Li5GaN2Te [P4/mmm]
functional: LDA
cell volume (9 atoms): 132.9 Å³
volume per atom: 14.77 Å³

c-Si
functional: PET-OMAD-S (machine-learned potential)
cell volume: 160.4 Å³
number of atoms in the cell: 8

samarium copper germanide (SmCu2Ge2) [I4/mmm, #139]
functional: r²SCAN
cell volume (10 atoms): 170.8 Å³
volume per atom: 17.08 Å³

Ge1 Nb1 Si1 Ti1 [Pmmm, #47]
functional: GGA-PBE
cell volume (4 atoms): 63.97 Å³
volume per atom: 15.99 Å³

mercury zinc sulfide (HgZn2S3) [P3m1, #156]
functional: PET-OMAD-S (machine-learned potential)
cell volume: 126.6 Å³
number of formula units Z: 1

ScNi intermetallic [Cmcm, #63]
functional: r²SCAN
cell volume: 130.5 Å³
number of formula units Z: 4

ZrCu intermetallic [P4/nmm, #129]
functional: GGA-PBEsol
cell volume (Z = 2): 67.35 Å³

SrPdAu4 [F-43m]
functional: r²SCAN
cell volume (24 atoms): 481.2 Å³

Ge2 O8 Pb2 Th1 [P3, #143]
functional: r²SCAN
cell volume (Z = 3): 631.8 Å³
volume per atom: 16.20 Å³

gallium aluminum antimonide (GaAl4Sb5) [R3m, #160]
functional: PET-OMAD-S (machine-learned potential)
cell volume (hexagonal axes): 870.3 Å³
number of formula units Z: 3

Ca2H(BH4)3 [C2]
functional: r²SCAN
cell volume: 344.2 Å³
number of atoms in the cell: 36
volume per atom: 9.560 Å³

cesium tungsten oxide (Cs2WO4) [Cmcm, #63]
functional: r²SCAN+rVV10
cell volume: 681.5 Å³
number of atoms in the cell: 28

Ta2AlSn3 [Fmm2]
functional: GGA-PBEsol
cell volume: 516.1 Å³
number of atoms in the cell: 24

InPd4NiSn2 intermetallic [Amm2, #38]
functional: GGA-PBEsol
cell volume (Z = 2): 259.3 Å³

BaLa2In2Se7 [Pbam]
functional: GGA-PBEsol
cell volume: 642.5 Å³
number of atoms in the cell: 24
volume per atom: 26.77 Å³

MgZrIrIn intermetallic [F-43m, #216]
functional: MACE-MPA-0 (machine-learned potential)
cell volume (16 atoms): 291.0 Å³
volume per atom: 18.19 Å³

iron cobalt germanide (Fe2Co3Ge) [P-3m1, #164]
functional: GGA-PBEsol
cell volume (6 atoms): 67.02 Å³
volume per atom: 11.17 Å³

silver copper fluoride (AgCuF3) [P2_1/c, #14]
functional: r²SCAN
cell volume: 253.2 Å³
number of atoms in the cell: 20
volume per atom: 12.66 Å³

monoclinic Ga2O3
functional: MACE-MPA-0 (machine-learned potential)
cell volume: 218.6 Å³
number of atoms in the cell: 20

titanium aluminum phosphide (Ti6Al2P) [P-62m, #189]
functional: r²SCAN
cell volume (9 atoms): 145.8 Å³

TlIrS2 [R-3m]
functional: r²SCAN+rVV10
cell volume (hexagonal axes, Z = 3): 241.7 Å³

C2H6Hg [P2_1/c, #14]
functional: PET-MAD-S 1.6+D3(BJ) (machine-learned potential)
cell volume (Z = 4): 382.9 Å³

MnVO3 [R3c]
functional: r²SCAN
remark: doubtful: two programs disagree under PBEsol
cell volume (hexagonal axes): 305.7 Å³
number of formula units Z: 6
volume per atom: 10.19 Å³

As1 B2 N1 [Pmn2_1, #31]
functional: r²SCAN
cell volume (Z = 2): 76.58 Å³